compound	symmetry	case	method	remark	calculated part of the gap that surface states fill [eV]	calculated reach of filled surface states into the gap [eV]	calculated reach of empty surface states into the gap [eV]
monoclinic PbAg3P7	P21/m, monoclinic	face: (0 0 1)	a search for surface states (r²SCAN)	a narrow gap among heavy atoms, without spin-orbit coupling	0.08	0.01	0.07